Computed values

r²SCAN+rVV10 gives Ra2Ca2Sb2O (I4/mmm) a cell volume (14 atoms) of 441.3 Å³. PET-OMAD-S (machine-learned potential) predicts that PdSe5 (P2/m) has a cell volume of 125.3 Å³ and a number of formula units Z of 1.